At the PBE+D3+SOC level, TeI₂ (tellurium diiodide) in P4₂/mnm shows a unit-cell volume (6 atoms) of 275.2 Å³. According to optB88-vdW, In₂S₂Te in R3m has a conventional cell volume (hexagonal axes, 15 atoms) of 393.6 Å³. At the PET-MAD-S 1.6 (machine-learned potential) level, Sc₃RuGa₂Zn₃ in P6̄2m shows a volume of the conventional unit cell (9 atoms) of 154.2 Å³. At the r²SCAN+U level, SrFeSbO₅ in C2/c shows a cell volume of 439.4 Å³ and a number of atoms in the cell of 32.